First-principles data

formula, space group, theory, remark, result
MgNb4O10, P1, HSE06 + spin-orbit coupling, -, intrinsic S at 600 K -530 μV K⁻¹; intrinsic S at 900 K -418 μV K⁻¹
barium lanthanum tin sulfide (Ba2LaSnS5), Cmc2_1, HSE06 + spin-orbit coupling, -, intrinsic S at 300 K 4 μV K⁻¹; intrinsic S at 600 K 3 μV K⁻¹; intrinsic S at 900 K 4 μV K⁻¹
Tl6TeO12, R-3, r2SCAN + spin-orbit coupling, "The undoped crystal's own electrons and holes change the coefficient by 10 μV/K or more up to 10²⁰ per cm³ at 300 K, up to 10²¹ at 600 K and up to 10²¹ at 900 K, and the second set's often at heavier doping and lower temperature too. Those values, of which some even have their sign reversed, hang on the gap, and on giving electrons and holes the same relaxation time. r2SCAN usually makes a gap too narrow. HSE06 gives these bands a gap of 0.81 eV; The holes are so heavy that they may hop rather than move in bands, which the calculation assumes", intrinsic S at 300 K -126 μV K⁻¹; intrinsic S at 600 K -100 μV K⁻¹; intrinsic S at 900 K -93 μV K⁻¹
indium tin selenide (InSnSe3), P-1, r2SCAN + spin-orbit coupling, "The undoped crystal's own electrons and holes change the coefficient by 10 μV/K or more up to 10²¹ per cm³ at 300 K, up to 10²¹ at 600 K and up to 10²¹ at 900 K, and the second set's often at heavier doping and lower temperature too. Those values, of which some even have their sign reversed, hang on the overlap, and on giving electrons and holes the same relaxation time. r2SCAN can close a real gap. HSE06 gives these bands no gap", intrinsic S at 300 K 0 μV K⁻¹; intrinsic S at 600 K 1 μV K⁻¹; intrinsic S at 900 K 1 μV K⁻¹
bismuth scandium oxide (Bi3ScO7), C222_1, HSE06 + spin-orbit coupling, -, undoped thermopower at 300 K with ∇T along c 152 μV K⁻¹; undoped thermopower at 600 K with ∇T along c 148 μV K⁻¹; undoped thermopower at 900 K with ∇T along c 146 μV K⁻¹
strontium aluminum arsenide (Sr3AlAs3), Cmce, HSE06 + spin-orbit coupling, -, intrinsic S at 900 K -411 μV K⁻¹
magnesium mercury zinc selenide (Mg2HgZnSe4), I-42m, r2SCAN + spin-orbit coupling, -, intrinsic S at 900 K -628 μV K⁻¹
strontium aluminum germanide (Sr3Al2Ge2), Immm, HSE06 + spin-orbit coupling, -, intrinsic S at 300 K -1 μV K⁻¹; intrinsic S at 600 K -3 μV K⁻¹; intrinsic S at 900 K -6 μV K⁻¹
Sr3In5, Cmcm, r2SCAN + spin-orbit coupling, "The undoped crystal's own electrons and holes change the coefficient by 10 μV/K or more up to 10²¹ per cm³ at 300 K, up to 10²¹ at 600 K and up to 10²¹ at 900 K, and the second set's often at heavier doping and lower temperature too. Those values hang on the overlap, and on giving electrons and holes the same relaxation time. r2SCAN can close a real gap. HSE06 gives these bands no gap", "thermopower S (undoped, a direction, 300 K) 3 μV K⁻¹; thermopower S (undoped, a direction, 600 K) 9 μV K⁻¹; thermopower S (undoped, a direction, 900 K) 17 μV K⁻¹; undoped b-axis Seebeck coefficient at 300 K 3 μV K⁻¹; undoped b-axis Seebeck coefficient at 600 K 7 μV K⁻¹; undoped b-axis Seebeck coefficient at 900 K 11 μV K⁻¹"
HfGeSe, P4/nmm, HSE06 + spin-orbit coupling, -, intrinsic S at 300 K 14 μV K⁻¹; intrinsic S at 600 K 19 μV K⁻¹; intrinsic S at 900 K 23 μV K⁻¹
niobium sulfide (Nb3S5), P1, r2SCAN + spin-orbit coupling, "The undoped crystal's own electrons and holes change the coefficient by 10 μV/K or more up to 10²⁰ per cm³ at 300 K, up to 10²⁰ at 600 K and up to 10²⁰ at 900 K, and the second set's often at heavier doping and lower temperature too. Those values hang on the overlap, and on giving electrons and holes the same relaxation time. r2SCAN can close a real gap. HSE06 gives these bands no gap", intrinsic S at 300 K 29 μV K⁻¹; intrinsic S at 600 K 64 μV K⁻¹; intrinsic S at 900 K 77 μV K⁻¹
zinc beryllium telluride (ZnBeTe2), P-4m2, r2SCAN + spin-orbit coupling, -, intrinsic S at 900 K -120 μV K⁻¹
Ca3PbH2, Cmcm, HSE06 + spin-orbit coupling, -, undoped thermopower at 300 K with ∇T along c -370 μV K⁻¹; undoped thermopower at 600 K with ∇T along c -259 μV K⁻¹; undoped thermopower at 900 K with ∇T along c -223 μV K⁻¹
InAsS3, Cmc21, HSE06 + spin-orbit coupling, -, intrinsic S at 900 K -269 μV K⁻¹
Sb4Se3, R-3m, r2SCAN + spin-orbit coupling, "The undoped crystal's own electrons and holes change the coefficient by 10 μV/K or more up to 10¹⁹ per cm³ at 300 K, up to 10²⁰ at 600 K and up to 10²⁰ at 900 K, and the second set's often at heavier doping and lower temperature too. Those values, of which some even have their sign reversed, hang on the gap, and on giving electrons and holes the same relaxation time. r2SCAN usually makes a gap too narrow. HSE06 gives these bands a gap of 0.04 eV", intrinsic S at 300 K 52 μV K⁻¹; intrinsic S at 600 K 20 μV K⁻¹
stibnite diantimony trisulfide, Pnma, r2SCAN + spin-orbit coupling, -, intrinsic S at 900 K -431 μV K⁻¹
CuInSe2, P-4m2, r2SCAN + spin-orbit coupling, "The undoped crystal's own electrons and holes change the coefficient by 10 μV/K or more up to 10¹⁹ per cm³ at 300 K, up to 10²⁰ at 600 K and up to 10²⁰ at 900 K, and the second set's often at heavier doping and lower temperature too. Those values, of which some even have their sign reversed, hang on the gap, and on giving electrons and holes the same relaxation time. r2SCAN usually makes a gap too narrow", intrinsic S at 300 K -70 μV K⁻¹; intrinsic S at 600 K -63 μV K⁻¹; intrinsic S at 900 K -55 μV K⁻¹
Sr6SbP3, P2_1/m, HSE06 + spin-orbit coupling, -, intrinsic S at 900 K 46 μV K⁻¹
In2CuAgTe2Se2, C2, r2SCAN + spin-orbit coupling, "The undoped crystal's own electrons and holes change the coefficient by 10 μV/K or more up to 10¹⁸ per cm³ at 300 K, up to 10¹⁹ at 600 K and up to 10²⁰ at 900 K, and the second set's often at heavier doping and lower temperature too. Those values, of which some even have their sign reversed, hang on the gap, and on giving electrons and holes the same relaxation time. r2SCAN usually makes a gap too narrow. HSE06 gives these bands a gap of 0.65 eV", "S (undoped, highest-σ direction, 300 K) -185 μV K⁻¹; S (undoped, highest-σ direction, 600 K) -114 μV K⁻¹; S (undoped, highest-σ direction, 900 K) -93 μV K⁻¹; intrinsic Seebeck coefficient along the second most conductive axis at 300 K -212 μV K⁻¹; intrinsic Seebeck coefficient along the second most conductive axis at 600 K -123 μV K⁻¹; intrinsic Seebeck coefficient along the second most conductive axis at 900 K -97 μV K⁻¹"
strontium bismuth oxide (SrBiO3), C2/c, r2SCAN + spin-orbit coupling, "The undoped crystal's own electrons and holes change the coefficient by 10 μV/K or more up to 10¹⁸ per cm³ at 600 K and up to 10¹⁹ at 900 K, and the second set's often at heavier doping and lower temperature too. Those values, of which some even have their sign reversed, hang on the gap, and on giving electrons and holes the same relaxation time. r2SCAN usually makes a gap too narrow. HSE06 gives these bands a gap of 1.29 eV", "S (undoped, highest-σ direction, 600 K) -383 μV K⁻¹; S (undoped, highest-σ direction, 900 K) -297 μV K⁻¹; intrinsic Seebeck coefficient along the second most conductive axis at 600 K -121 μV K⁻¹; intrinsic Seebeck coefficient along the second most conductive axis at 900 K -109 μV K⁻¹; undoped Seebeck coefficient along the third-best conducting direction at 600 K -443 μV K⁻¹; undoped Seebeck coefficient along the third-best conducting direction at 900 K -283 μV K⁻¹"
Ag2VO2(PO4), C2/m, r2SCAN + spin-orbit coupling, "The holes are so heavy that they may hop rather than move in bands, which the calculation assumes", intrinsic S at 900 K -440 μV K⁻¹